First-principles data

1. Co₃U₂Si [P6₃/mmc, no. 194], +1.2% isotropic strain within the (0001) plane: MACE-MPA-0 (machine-learned potential) average volume per atom 14.1 Å³/atom